{"compound": "Zn2TeSe", "space_group": "Cm", "method": "r2SCAN+rVV10 and r2SCAN", "effective LO phonon energy ħω_LO [meV]": 28}
{"compound": "AlxGa1−xN (x = 0.875)/AlN interface, strained to GaN (0001)", "method": "HSE06 with spin–orbit coupling", "conduction band step from Al0.875Ga0.125N to AlN [eV]": 0.254, "calculated bandgap of Al0.875Ga0.125N [eV]": 4.80, "calculated bandgap of AlN [eV]": 5.08}
{"compound": "KCu3Se2", "space_group": "C2/m", "method": "DFT-r2SCAN", "electron effective mass [m₀]": 0.22}
{"compound": "SrYAgSe2S", "space_group": "Cmcm", "method": "DFT-r2SCAN", "vibrational free energy at 50 K [meV per atom]": 24, "vibrational free energy at 100 K [meV per atom]": 19, "vibrational free energy at 200 K [meV per atom]": -6, "vibrational free energy at 298 K [meV per atom]": -41, "vibrational free energy at 600 K [meV per atom]": -193, "vibrational free energy at 1000 K [meV per atom]": -455}
{"compound": "Rb2HgO2", "space_group": "I4/mmm", "system": "hydrogen in an interstitial position", "method": "the study of a defect in DD-RSH-CAM (on r2SCAN's structures)", "DD-RSH-CAM acceptor ionisation energy of the defect, measured from the valence band edge [eV]": 3.96}
{"compound": "NaPtPS2O2", "space_group": "Ima2", "method": "WC", "harmonic mean of the directional hole effective masses [m₀]": 2.268}
{"compound": "Na3LiNp2O6", "space_group": "P-1", "method": "DFT-r2SCAN", "magnitude of the spin contribution to the neptunium magnetic moment in the presence of SOC [μ_B]": 2.45}
{"compound": "pyrite-type RuO2", "system": "selenium on the ruthenium site, with 6.25% selenium", "method": "PBEsol+DMFT", "maximum dynamically screened moment of a d shell in the paramagnetic state [μ_B]": 0.596, "maximum instantaneous local moment of a d shell [μ_B]": 1.718}
{"compound": "Sm2O2(CN2)", "space_group": "P-3m1", "system": "nitrogen-on-oxygen antisite defect", "method": "r2SCAN with HSE06 band edges", "E_ZPL (electron capture, initial charge 0) [eV]": 3.50, "Franck–Condon shift for electron capture at charge 0 [eV]": 0.82, "avg. phonon energy (e⁻ capture at q = 0) [meV]": 52, "S (Huang–Rhys, lower bound) for e⁻ capture at q = 0": 15.7, "configuration-coordinate crossing-point barrier for electron capture by the 0 charge state [eV]": 2.18, "E_em (radiative e⁻ capture, initial charge 0) [eV]": 2.68}
{"compound": "Al2Sn2S5", "space_group": "Pna21", "method": "DFT-r2SCAN", "strongest infrared line wavenumber [1/cm]": 450, "maximum IR mode intensity [km/mol]": 407, "summed IR intensity ΣI_IR [km/mol]": 4811, "highest polar longitudinal optical phonon frequency [1/cm]": 483}
{"compound": "BaSrMgAsP", "space_group": "Cmc21", "system": "at 300 K", "method": "r2SCAN+rVV10", "κ_lat (a axis) [W/(m·K)]": 4.2, "phonon thermal conductivity along b [W/(m·K)]": 2.2, "lattice thermal conductivity along [001] [W/(m·K)]": 2.7}
{"compound": "InSnSiN3", "space_group": "P3m1", "method": "r2SCAN+rVV10", "mean atomic volume [Å3/atom]": 13.8}
{"compound": "ZrAg4", "system": "thin film exposing the (110) face, approximately 14 Å thick, {210} in cubic notation, with gold replacing the outermost silver", "method": "DFT-r2SCAN", "calculated bandgap energy [eV]": 0.00}
{"compound": "LaPt4In", "space_group": "F-43m", "method": "DFT-r2SCAN", "real part of the dielectric function at 633 nm": 9.3, "absorptive part ε_2 of the complex permittivity for 633 nm light": 28}
{"compound": "GaPSe3S", "space_group": "P1", "method": "r2SCAN+rVV10", "convex hull distance ΔE_hull [meV per atom]": 0.0, "atomisation energy per atom [eV/atom]": 3.35, "density [g/cm^3]": 4.11}
{"compound": "IrRh2Co2Pt3", "space_group": "Fmmm", "system": "on the lattice of IrRh2Co2Ni3", "method": "SOGGA", "N(E) within ~0.2 eV of E_F [states/eV per atom]": 1.130, "spin polarization near the Fermi level [%]": -7.57, "largest single-site spin moment (m_max) [μ_B]": 1.397}
{"compound": "LaAu2InGa", "space_group": "P4/nmm", "method": "DFT-r2SCAN", "λ_dip (reflectance) [nm]": 440, "reflectance at the local minimum of the reflection spectrum [%]": 42}
{"compound": "AlB2-type ZrB2", "system": "sheared by +4.5% between the [11-20] and [1-100] axes", "method": "DFT-PBEsol", "softest optical mode frequency at q = 0 (negative if unstable) [1/cm]": 444.0}
{"compound": "Pd3Sn", "space_group": "P63/mmc", "method": "DFT-PBEsol", "N(E) within ~0.2 eV of E_F [states/eV per atom]": 0.340}
{"compound": "InGaB2As4", "space_group": "P1", "method": "evGW0@r2SCAN", "calculated bandgap energy [eV]": 0.64}
{"compound": "SrGa2I8", "space_group": "C2/m", "method": "r2SCAN+rVV10", "convex hull distance ΔE_hull [meV per atom]": 24, "atomisation energy per atom [eV/atom]": 2.69, "density [g/cm^3]": 4.15, "formation energy per atom including spin-orbit coupling [eV/atom]": -0.896}
{"compound": "AgScSeS", "space_group": "Cm", "method": "DFT-r2SCAN", "minimum Sc–S interatomic distance [Å]": 2.59, "minimum Ag–S interatomic distance [Å]": 2.66, "minimum Sc–Se interatomic distance [Å]": 2.71}
{"compound": "non-crystalline N0.5Si0.4H0.1 (2.869 g/cc)", "method": "r2SCAN+rVV10", "remark": "a learned potential made the glass", "harmonic specific heat at 100 K [kJ/(kg K)]": 0.162, "harmonic specific heat at 150 K [kJ/(kg K)]": 0.321, "harmonic specific heat at 200 K [kJ/(kg K)]": 0.473, "harmonic specific heat at 250 K [kJ/(kg K)]": 0.609, "harmonic specific heat at 300 K [kJ/(kg K)]": 0.724, "harmonic specific heat at 400 K [kJ/(kg K)]": 0.899}
{"compound": "Zr2Ru4SnGe", "space_group": "R-3m", "method": "DFT-r2SCAN", "mean atomic volume [Å3/atom]": 15.9}
{"compound": "Cu2CdGeSe3S", "space_group": "Cm", "system": "antimony on the germanium site, under the most favorable growth conditions for the defect", "method": "r2SCAN with HSE06 band edges", "formation energy at the VBM for charge state +1 [eV]": 0.54, "formation energy at the VBM for charge state 0 [eV]": 1.31, "formation energy at the VBM for charge state -1 [eV]": 2.49}
{"compound": "CaIn6Ga2", "space_group": "C2/m", "method": "DFT-r2SCAN", "calcium electric field gradient (V_zz) [×10²¹ V/m²]": 1.31, "Ca-site field-gradient asymmetry parameter": 0.10, "abs(C_Q) for Ca [MHz]": 1.30, "highest zero-field quadrupole resonance frequency of the Ca nuclei [MHz]": 0.278, "gallium electric field gradient (V_zz) [×10²¹ V/m²]": 4.37, "Ga-site field-gradient asymmetry parameter": 0.04}
{"compound": "P42/mnm MgH2(100) on R-3 ZnSnF6(11-20)", "method": "r2SCAN+rVV10 with HSE06 band edges", "valence band step from ZnSnF6 to MgH2 [eV]": 3.29, "conduction band step from ZnSnF6 to MgH2 [eV]": 1.85}
{"compound": "Hf2Ni2Ir4B", "space_group": "I4/mmm", "method": "DFT-r2SCAN", "Fermi-level DOS projected onto Hf 5d orbitals (per eV per Hf atom)": 0.070, "Fermi-level DOS projected onto Ni 3d orbitals (per eV per Ni atom)": 0.72, "Fermi-level DOS projected onto Ir 5d orbitals (per eV per Ir atom)": 0.46, "Fermi-level DOS projected onto B 2p orbitals (per eV per B atom)": 0.069}
{"compound": "SiSeS", "space_group": "P21/c", "system": "nitrogen on the sulfur site", "method": "r2SCAN+rVV10 with HSE06 band edges", "(-1/0) defect level above the top of the valence band [eV]": 1.04, "(-1/0) defect level below the bottom of the conduction band [eV]": 2.66}
{"compound": "InSnGeAs", "space_group": "R3m", "method": "DFT-HSE06", "calculated smallest direct band-gap energy E_g,dir [eV]": 0.16}
{"compound": "KNa2PO4", "space_group": "Pna21", "method": "DFT-r2SCAN", "density [g/cm^3]": 2.70, "atomisation energy per atom [eV/atom]": 4.60}
{"compound": "BiSbAlS4Br", "space_group": "Cm", "method": "r2SCAN+D3(BJ)", "softest optical mode frequency at q = 0 (negative if unstable) [1/cm]": 50.91}